H2CdO2 (P-3m1)
functional: LDA
volume of the unit cell: 46.53 Å³
number of formula units Z: 1

Cd5S2Se3 (R3m)
functional: PET-OMat-S+D3(BJ) (machine-learned potential)
volume of the conventional unit cell (hexagonal axes): 817.5 Å³
number of formula units Z: 3

NaMgF3 (Pnma)
functional: rev-vdW-DF2
conventional cell volume (20 atoms): 228.8 Å³

Ir4MgO8 (R3m)
functional: MACE-MPA-0 (machine-learned potential)
unit-cell volume (hexagonal axes): 494.8 Å³
number of atoms in the cell: 39

CdTi2 (I4/mmm)
functional: rVV10
cell volume V: 111.3 Å³
number of formula units Z: 2

NbRu (P63/mmc)
functional: GGA-PBEsol
unit cell volume (4 atoms): 69.06 Å³

Sc5Pd2Ga5 (Immm)
functional: r²SCAN
unit cell volume (Z = 2): 440.2 Å³
volume per atom: 18.34 Å³

Ti2CuAl5 (P4/mmm)
functional: r²SCAN
cell volume: 123.1 Å³
number of formula units Z: 1
volume per atom: 15.39 Å³